| formula | space group | system | theory | remark | result |
|---|---|---|---|---|---|
| TiRuNi2Ge2 | #99 | - | PET-OMat-S (machine-learned potential) | - | softest optical mode frequency at q = 0 (negative if unstable) 98.11 1/cm |
| AuCu4 | #87 | - | PBEsol | - | softest optical mode frequency at q = 0 (negative if unstable) 122.1 1/cm |
| VMnFeSn | #216 | - | PET-OMat-S (machine-learned potential) | - | softest optical mode frequency at q = 0 (negative if unstable) 157.2 1/cm |
| Cd2SnS2Se | #156 | same cell size and shape as Pb2SnS2Se | PET-OMat-S (machine-learned potential) | doubtful: a control may not isolate what it is meant to, or may not be quite as described | softest optical mode frequency at q = 0 (negative if unstable) -30.13 1/cm |
| GaB3N4 | #6 | same cell size and shape as ScB3N4 | PBEsol | - | softest optical mode frequency at q = 0 (negative if unstable) 197.8 1/cm |
| FePd2Cu | #123 | uniaxial strain ∥ [001]: -1.5% | MACE-MPA-0 (machine-learned potential) | - | softest optical mode frequency at q = 0 (negative if unstable) 105.5 1/cm |
| Pd2CuSn | #123 | - | vdW-DF3-opt1 | - | softest optical mode frequency at q = 0 (negative if unstable) 94.38 1/cm |
| Co3NiGeSi3 | #146 | - | PBEsol | - | softest optical mode frequency at q = 0 (negative if unstable) 170.2 1/cm |
| Zr2N2Se | #194 | under biaxial strain of +0.5% in the (0001) plane | HSE06 | - | softest optical mode frequency at q = 0 (negative if unstable) 72.33 1/cm |
| LaZn2HgSi | I4mm | - | HSE06 | - | softest optical mode frequency at q = 0 (negative if unstable) 68.57 1/cm |
| Pt5GaP | #123 | uniaxial strain ∥ [110]: -4.5% | HSEsol | - | softest optical mode frequency at q = 0 (negative if unstable) 63.55 1/cm |
| Cu2Si | #225 | - | HISS | - | softest optical mode frequency at q = 0 (negative if unstable) 155.9 1/cm |
| LaNiO4 | P-1 | - | PET-OMat-S (machine-learned potential) | - | softest optical mode frequency at q = 0 (negative if unstable) 93.33 1/cm |
| Ti2P2TeSe | #44 | - | PBEsol | - | softest optical mode frequency at q = 0 (negative if unstable) 128.2 1/cm |
| TiNbNi2Zn2 | #164 | - | PET-OMat-S (machine-learned potential) | - | softest optical mode frequency at q = 0 (negative if unstable) 90.01 1/cm |
| MgLaAu2Zn2 | #164 | - | PET-OMat-S (machine-learned potential) | - | softest optical mode frequency at q = 0 (negative if unstable) 51.91 1/cm |
| Ba4CdTe5 | I4/mmm | - | PBEsol | - | softest optical mode frequency at q = 0 (negative if unstable) -81.03 1/cm |
| BN | F-43m | +1.5% shear strain between [110] and [001] | CHGNet 0.3.0+D3(BJ) (machine-learned potential) | - | softest optical mode frequency at q = 0 (negative if unstable) 743.0 1/cm |
| Bi4S3O4 | #38 | - | PBEsol | - | softest optical mode frequency at q = 0 (negative if unstable) 48.10 1/cm |
| Pb2Sn2HgS5 | #8 | +1.5% biaxial (010) strain at constant perpendicular cell length | MACE-MPA-0 (machine-learned potential) | - | softest optical mode frequency at q = 0 (negative if unstable) 23.37 1/cm |
| TaBiV2O10 | #38 | - | PBEsol+U | - | softest optical mode frequency at q = 0 (negative if unstable) -36.60 1/cm |
| NbSnS2Se2 | #164 | under biaxial strain of +2.4% in the (0001) plane | HSE06+D3(BJ) | - | softest optical mode frequency at q = 0 (negative if unstable) 38.89 1/cm |
| Ga4PAs2Sb | P-42m | - | PET-OMAD-S (machine-learned potential) | - | softest optical mode frequency at q = 0 (negative if unstable) 69.27 1/cm; isotropic average of the lattice thermal conductivity tensor at room temperature 21.55 W/m·K; κph(300 K) perpendicular to the c axis 20.94 W/m·K; lattice thermal conductivity parallel to c (300 K) 22.79 W/m·K; average lattice thermal conductivity of the isotopically pure crystal at room temperature 21.91 W/m·K |
| Li5Pd | #189 | same cell size and shape as Mg5Pd | HSE03 | - | softest optical mode frequency at q = 0 (negative if unstable) 68.02 1/cm |
| Ca2AuN | #166 | - | PBEsol | - | softest optical mode frequency at q = 0 (negative if unstable) 76.41 1/cm |
| delafossite YCuO2 | #166 | - | PBEsol | - | softest optical mode frequency at q = 0 (negative if unstable) 123.4 1/cm; average ε∞ 5.062; long-wavelength refractive index n∞ averaged over polarisation directions 2.250; birefringence Δn (ne − no) -0.136 |
| RbErS2 | #194 | - | PET-OMat-S (machine-learned potential) | - | softest optical mode frequency at q = 0 (negative if unstable) 34.95 1/cm |
| MnFeB2 | #38 | under biaxial strain of +3% in the (001) plane | MACE-MPA-0 (machine-learned potential) | - | softest optical mode frequency at q = 0 (negative if unstable) 173.5 1/cm |
| Zr4Hg | #12 | - | PET-OMat-S (machine-learned potential) | - | softest optical mode frequency at q = 0 (negative if unstable) 77.86 1/cm |
| B5N2P2As | R3m | - | r2SCAN | - | softest optical mode frequency at q = 0 (negative if unstable) 134.4 1/cm |
| Ga2NSb | #26 | uniaxial strain ∥ [100]: +2.4% | r2SCAN | - | softest optical mode frequency at q = 0 (negative if unstable) 47.48 1/cm |
| LuCu4In | #216 | under biaxial strain of +1.2% in the (001) plane | PBEsol | - | softest optical mode frequency at q = 0 (negative if unstable) 107.3 1/cm |